Simulation summary

Formula & Symmetry & Case & measured & Theory & Remark & Result \\
\hline
tetragonal BaPbW$_{2}$O$_{8}$ & I$\bar{4}$ & - & - & rSCAN & - & V/N 16 Å^3/atom \\
orthorhombic AgVCl$_{4}$ & Imma & - & - & r2SCAN+rVV10 & - & maximum on-site magnetic moment 1.75 μB; μ_0M_s 0.00 T; energy of the lowest non-ferromagnetic order relative to the ferromagnetic state -8 meV per magnetic atom \\
hexagonal ZrSb & P6$_{3}$/mmc & - & - & phonons alone in r2SCAN, at 300 K & - & electron MFP at 300 K from r²SCAN 4.7 nm \\
TiAl2 & I4/mmm & - & - & PBEsol & - & E$_{form}$ -0.3 eV per atom \\
cubic Li$_{12}$CaGe$_{4}$ & Im$\bar{3}$ & spin polarisation off & - & r²SCAN & - & V/N 24 Å^3/atom \\
orthorhombic Sr$_{2}$Rh$_{3}$Ir$_{2}$B$_{4}$ & Fmmm & - & - & PBEsol & - & magnetization M 0.0 μB/atom \\
MnCoIrSb & F-43m & - & - & r²SCAN & - & D$_{calc}$ 11.93 g cm⁻³; cohesion energy 4.61 eV per atom; DOS at the Fermi level 0.22 per eV per atom \\
gray As & - & - & density 5.78 g/cm³ (gray, 298 K), cohesive energy 302.5 kJ/mol (atomisation enthalpy) & PBE & - & D$_{calc}$ 5.47 g cm⁻³; signed distance to the hull of all other phases (positive above) 0 meV per atom; cohesion energy 2.97 eV per atom; DOS at the Fermi level 0.11 per eV per atom \\
orthorhombic ScZrGe$_{3}$ & Pmmn & - & - & r²SCAN & - & D$_{calc}$ 6.32 g cm⁻³; signed distance to the hull of all other phases (positive above) 44 meV per atom; cohesion energy 4.96 eV per atom; DOS at the Fermi level 0.34 per eV per atom \\
tetragonal PtHgCd$_{2}$ & P4/mmm & - & - & r²SCAN & - & magnetization M 0.0 μB/atom \\
pyrite-type SiAs$_{2}$ & Pa$\bar{3}$ & - & - & r²SCAN & - & width of the hyperbolic energy window 0.00 eV; chroma C* 4; lightness L* 76; redness (a*) 1; b* -4; smallest principal plasma frequency ħω_p 3.07 eV \\
NaBr & P63/mmc & - & NaBr (Fm-3m): cohesive energy 139.5 kcal/mol (298 K); NaBr (cubic, Fm-3m): density 3.21 g/cm³ (293 K) & r²SCAN & - & D$_{calc}$ 2.66 g cm⁻³; cohesion energy 2.95 eV per atom \\
RuIr3O8 & Cmmm & F substituting for O (site 1 of 3), 6.25% F & - & PBEsol & - & lattice parameter a 6.392 Å; lattice constant b 6.330 Å; c 6.311 Å; ⟨d⟩ from the doped site to its 3 NNs 2.079 Å; per-atom volume change ΔV/V$_{0}$ 1.072 % \\
trigonal Ge$_{4}$Se$_{3}$I$_{2}$ & P$\bar{3}$m1 & - & - & r2SCAN+D4 & - & theoretical Kane energy E$_{P}$ of the lowest direct interband transition 0.55 eV; theoretical optical absorption edge minus bandgap 0.26 eV \\
Ca incorporated in a layer of Ga$_{18}$In$_{18}$N$_{36}$ 700 nm thick with a dopant density of 1e17 per cm³ & - & - & - & VASP (PBE+U) & - & energy level above the valence-band maximum (VBM) 0.5029 eV; open-circuit photovoltage 1.28 V; dark current density (log10) -20.4 A/cm² \\
rhombohedral InAlN$_{2}$ & R3m & (0001) plane strained biaxially by -1.5% & - & PBEsol & - & V/N 13 Å^3/atom \\
cubic BaSr$_{3}$O$_{4}$ & Pm$\bar{3}$m & - & - & PBE & doubtful: it includes the strain energy of another functional's geometry & energy of mixing ΔE$_{mix}$ (reference states: SrO and BaO, both in space group Fm$\bar{3}$m) 36.49 meV per atom \\
tetragonal LiMgRu$_{2}$P$_{2}$ & P4mm & - & - & the learned potential PET-MAD, at its own relaxed structure and not DFT's & - & MLIP-relaxed volume 15.46 Å^3/atom; formation energy of the structure optimised solely with a machine-learnt potential -0.735 eV per atom; energy above hull (E$_{hull}$) from relaxation with only a machine learning interatomic potential -12 meV per atom \\
monoclinic InBr$_{3}$ & C2/m & 2D sheet, 2 layers thick & - & r2SCAN+D3(BJ) & - & surface ionization potential (IP) 7.6 eV \\
tetragonal Y$_{2}$CuSnSb$_{4}$ & I$\bar{4}$2m & - & - & r²SCAN & - & D$_{calc}$ 6.81 g cm⁻³; signed distance to the hull of all other phases (positive above) 240 meV per atom; cohesion energy 3.66 eV per atom; DOS at the Fermi level 0.47 per eV per atom \\
trigonal S & P3$_{1}$21 & - & S (orthorhombic, Fddd): band gap 2.6 eV & rSCAN & - & theoretical band gap 2.4 eV \\
GeBi2Te4 & R3m & sheet, 1 layer & - & rVV10 & - & cleavage energy E$_{cl}$ 0.5 J m⁻² \\
hexagonal Sc$_{3}$Ir$_{2}$PdAl$_{3}$ & P$\bar{6}$2m & - & - & r²SCAN & - & magnetization M 0.0 μB/atom \\
monoclinic K$_{5}$V$_{3}$F$_{20}$ & C2/m & - & - & r2SCAN+rVV10 & - & magnetization M 0.0 μB/atom \\
orthorhombic La$_{3}$Ni$_{4}$Ge$_{4}$ & Immm & - & - & PBEsol+DMFT at 600 K with a fixed double counting, paramagnetic & - & gap in the paramagnetic DMFT spectral function 0.0 eV; correlation-induced mass enhancement calculated with DMFT 1.2; γ per formula unit (DMFT) 23.9 mJ/(mol K²); largest instantaneous local magnetic moment along one axis from DMFT 1.01 μB; largest long-time local moment (z component, paramagnetic DMFT) 0.1 μB \\
phi-AgIn$_{2}$ & I4/mcm & - & - & PBEsol & - & lowest zone-center optical phonon frequency (negative if imaginary) 51.71 cm-1; ab-plane electron-phonon resistivity at 300 K 9.780 micro-ohm cm; e-ph resistivity at 300 K (I ∥ c) 11.40 micro-ohm cm; electron-phonon coupling strength λ 0.619; electron mean free path λ (300 K) 9.786 nm \\
monoclinic KRu(PO$_{4}$)$_{2}$ & C2/m & - & - & r²SCAN & - & E$_{form}$ -2.0 eV per atom \\
orthorhombic TiO$_{2}$ & Pnma & - & TiO2 (rutile, P42/mnm): formation enthalpy -945 kJ/mol, or -3.26 eV/atom (298 K) & r²SCAN & - & E$_{form}$ -3.3 eV per atom \\
tetragonal AgZnPO$_{4}$ & I$\bar{4}$ & - & - & PBEsol & - & E$_{form}$ -1.6 eV per atom \\
tetragonal AlGaP$_{2}$ & P$\bar{4}$m2 & - & - & PET-OMAD-S (machine-learned potential) & - & V/N 20 Å^3/atom \\
tetragonal NaTlBi$_{2}$ & I4/mmm & - & - & r2SCAN+rVV10 & - & V/N 29 Å^3/atom \\
orthorhombic Cs$_{2}$Cd$_{3}$Te$_{4}$ & Ibam & - & band gap 2.45 eV (single crystal, direct, undoped) & HSE06 & - & theoretical minimum vertical gap between the valence and conduction bands 2.45 eV \\